Simulation summary

We ran r2SCAN+rVV10 on MoSc2 (P4/nmm, no. 129) and found that its shear modulus is 46 GPa and its Young's modulus is 117 GPa.
When the interface between Cr and Ga2AsSb(110) is calculated with r2SCAN with HSE06 band edges (remark: this method failed a lab check: a barrier's change between two contacts on one III–V crystal; this method failed a lab check: a barrier's change between two nitrides or other such compounds on Si or Ge), the electron barrier is -0.06 eV and the hole barrier is 0.48 eV.
When Mg7Si8O24 (C2/m, no. 12) is calculated with r2SCAN, the electron mass (at 29° from the normal to the ab plane) is 8.0 m_e and the electron mass (at 3° from [10−1]) is 22 m_e.
We ran r2SCAN+U on the BaCoSe2O6(100) surface (Pnma, no. 62) (SeO2 termination above O, from the bulk band edges) and found that its surface ionization energy is 6.47 eV.